First-principles data

tetragonal CdGeN2 (cadmium germanium nitride) in I-42d, holes by r²SCAN + SOC (remark: The undoped crystal's own electrons and holes change the coefficient by 10 μV/K or more up to 10¹⁸ per cm³ at 900 K, and the second set's often at heavier doping and lower temperature too. Those values hang on the gap, and on giving electrons and holes the same relaxation time. r2SCAN usually makes a gap too narrow. HSE06 gives these bands a gap of 2.03 eV) -> peak relaxation-time-normalized power factor at room temperature 41 ×10¹⁰ W/(m K² s), peak relaxation-time-normalized power factor at 600 K 69 ×10¹⁰ W/(m K² s), peak relaxation-time-normalized power factor at 900 K 76 ×10¹⁰ W/(m K² s)
Zr0.56Ba0.44O1.56 glass by r²SCAN+rVV10 (remark: a learned potential made the glass) -> mass density (ρ) 5.277 g cm⁻³, modulus of elasticity in tension 75.0 GPa, mean number of nearest neighbours around a cation 6.42, average distance between bonded atoms 2.433 Å, formation energy -3.47 eV per atom
tetragonal BaHfOS2 in P4/mmm, holes by r²SCAN + SOC -> thermoelectric power at 600 K and a carrier density of 1e+18 cm⁻³ 750 μV/K, thermoelectric power at 600 K and a carrier density of 1e+19 cm⁻³ 553 μV/K, thermoelectric power at 600 K and a carrier density of 1e+20 cm⁻³ 357 μV/K, thermoelectric power at 600 K and a carrier density of 1e+21 cm⁻³ 178 μV/K
orthorhombic EuInCl3 in Cmcm by r²SCAN+rVV10 -> avg. Bader vol. (Eu) 20.1 Å3, avg. Bader vol. (In) 29.6 Å3, avg. Bader vol. (Cl) 32.6 Å3